First-principles data

1. Rb2HgTe [Fm-3m]: HSE unit cell volume (Z = 4) 660.0 Å³
2. YSnSbO6 [P321, no. 150]: r²SCAN unit cell volume 337.5 Å³, number of formula units Z 3
3. Fe3Co2Pd [P4/mmm, no. 123]: PET-OMat-S (machine-learned potential) unit cell volume 73.67 Å³, number of formula units Z 1, volume per atom 12.28 Å³
4. Rb2Pt3S4 [Fmmm, no. 69]: r²SCAN unit cell volume 915.1 Å³, number of formula units Z 4, volume per atom 25.42 Å³
5. Mg4Sb2BrCl [P2/m, no. 10]: PET-OMat-S (machine-learned potential) (remark: doubtful: the cells may differ in a second way, such as a distortion that only some of them made, so their differences needn't come from the stated change) unit cell volume 257.9 Å³, number of formula units Z 1, volume per atom 32.23 Å³
6. Np3Te4 [I-43d]: r²SCAN unit cell volume (Z = 4) 858.3 Å³, volume per atom 30.65 Å³
7. Ag2AlBO4 [I-4, no. 82]: B3LYP unit cell volume (16 atoms) 179.2 Å³
8. CdSnGeZnO4 [Pm, no. 6]: HSE unit cell volume 119.0 Å³, number of formula units Z 1
9. IrGe [C2/m, no. 12]: GGA-PBEsol unit cell volume 254.2 Å³, number of formula units Z 8
10. NaLiTa2Se6 [Cmmm]: r²SCAN unit cell volume 467.4 Å³, number of formula units Z 2, volume per atom 23.37 Å³
11. TmCuS2 [P2/m]: r²SCAN unit cell volume (Z = 2) 157.7 Å³
12. Lu3Mn6Sb2 [Im-3m]: GGA-PBE unit cell volume (44 atoms) 809.2 Å³, volume per atom 18.39 Å³
13. FeAgO4 [I-4]: r²SCAN unit cell volume 168.1 Å³, number of formula units Z 2, volume per atom 14.01 Å³
14. TlAgThCl6 [P-31c, no. 163]: r2SCAN+rVV10 unit cell volume 573.1 Å³, number of atoms in the cell 18, volume per atom 31.84 Å³
15. Y2Au2Zn3 [C2/m, no. 12]: GGA-PBEsol unit cell volume 266.2 Å³, number of atoms in the cell 14
16. Y4CS3 [I4/mmm, no. 139]: N12 unit cell volume (Z = 2) 307.7 Å³
17. TiZrTa2N4 [Pmm2, no. 25]: MACE-MPA-0 (machine-learned potential) unit cell volume 85.72 Å³, number of atoms in the cell 8, volume per atom 10.71 Å³
18. SbAlO3 [R3m, no. 160]: rSCAN unit cell volume (hexagonal axes) 169.3 Å³, number of formula units Z 3
19. HfPd3Au2 [Cmmm, no. 65]: r²SCAN unit cell volume (12 atoms) 196.8 Å³
20. Dy7Co4InGe12 [P4/m, no. 83]: r²SCAN unit cell volume (Z = 1) 443.3 Å³, volume per atom 18.47 Å³
21. CuCNSe [P6_3mc, no. 186]: HSE unit cell volume 164.1 Å³, number of formula units Z 2, volume per atom 20.51 Å³
22. KRhO2 [R-3m]: r2SCANh unit cell volume (hexagonal axes) 149.4 Å³, number of atoms in the cell 12
23. Ru2Pt [Immm, no. 71]: MACE-MPA-0 (machine-learned potential) unit cell volume (Z = 2) 86.91 Å³
24. half-Heusler MgPtSb: LDA unit cell volume (12 atoms) 242.4 Å³, volume per atom 20.20 Å³